First-principles data

Formula, Symmetry, Theory, Formation energy [eV/atom]
MgAu2SnSe4, I-4, r2SCAN meta-GGA, -0.43
Tl3NpSe3, P2_1/m, r2SCAN+rVV10, -0.95
ZrV2C2, R-3m, HSE06 hybrid DFT, -0.66
ordered Sc0.875Ga0.125N, Cmmm, DFT (PBEsol), -1.80
Zr2Ru3NiSi2Ge, Amm2, r2SCAN meta-GGA, -0.64
Nb2VB6, P6/mmm, r2SCAN meta-GGA, -0.74
Fr2RbK3H6, Cm, r2SCAN+D3(BJ)-ATM+SOC, -0.27
LiLu2NbO6, R3, DFT (PBEsol), -3.09
Ag2CdSnTe4, I-42m, HSEsol, -0.28
CsGeF3, R3c, r2SCAN+SOC, -2.63
ordered ZrSe1.5S1.5, Pm, r2SCAN+rVV10, -1.31
K2FeMo2O8·2H2O, P-1, r2SCAN+U, -1.76
Ba16O15S, Im-3m, DFT (PBEsol), -2.54
CeTiF7, P2_1, r2SCAN+U, -4.01
YScTeS, R3m, r2SCAN meta-GGA, -1.79
Rh2ZnSn2, P4/mbm, r2SCAN meta-GGA, -0.35